{"formula": "ScPt2Ga", "sg": "Cmcm, no. 63", "xc": "HSE06 hybrid DFT", "unit cell volume (16 atoms) [Å³]": 264.7, "volume per atom [Å³]": 16.54}
{"formula": "Zr2Zn3Ga", "sg": "Pmm2, no. 25", "xc": "DFT-LDA", "unit cell volume (6 atoms) [Å³]": 97.30}
{"formula": "LaLuTaNbO8", "sg": "P2, no. 3", "xc": "MACE-MPA-0 (machine-learned potential)", "unit cell volume [Å³]": 158.3, "number of atoms in the cell": 12}
{"formula": "Th3Ni3Bi4", "sg": "P4/nmm, no. 129", "xc": "r2SCAN meta-GGA", "unit cell volume [Å³]": 495.2, "number of formula units Z": 2}